First-principles data

zirconium titanium nickel silicide (ZrTi2NiSi4) (space group Pmm2, No. 25) by DFT (LDA) => cell volume 113.7 Å³, number of atoms in the cell 8, volume per atom 14.22 Å³
cesium thallium indium oxide (Cs3TlIn2O6) (space group C2/m, No. 12) by DFT (r2SCAN) => cell volume 418.1 Å³, number of formula units Z 2
palladium indium antimonide (Pd3InSb8) (space group R-3, No. 148) by r²SCAN+rVV10 => cell volume (hexagonal axes, Z = 3) 877.3 Å³
ordered In0.6Ga0.4Sb (space group C2, No. 5) by SevenNet-0+D3(BJ) (machine-learned potential) => cell volume (20 atoms) 648.9 Å³